DFT results

r2SCAN run on LaZnCu4 (#216), fixed LaAuCu4 cell finished: density of states within about 0.2 eV of the Fermi energy = 0.469 states/eV per atom, Drude plasma energy ħω_p averaged over directions = 4.335 eV, direction-averaged ρλ = 12.92 10⁻¹⁶ Ω m²